V2Mn3Ga3 (Immm) / DFT (r2SCAN) / magnetisation: 0.36 T / spin polarisation at Fermi level: 1 %